Calculated properties

YFClI [R3m] by SevenNet-l3i5+D3(BJ) (machine-learned potential) -> unit cell volume (hexagonal axes) 293.8 Å³, number of atoms in the cell 12
anatase titanium(IV) oxide by PET-MAD-S 1.6+D3(BJ) (machine-learned potential) -> conventional cell volume (12 atoms) 134.9 Å³
Cd3SeTe2 [P3m1] by bond-order (force field) -> volume of the unit cell (6 atoms) 190.5 Å³, volume per atom 31.74 Å³
Sn2Ge5Pb [R3m] by GFN1-xTB (tight binding) -> volume of the conventional unit cell (hexagonal axes, 24 atoms) 679.9 Å³, volume per atom 28.33 Å³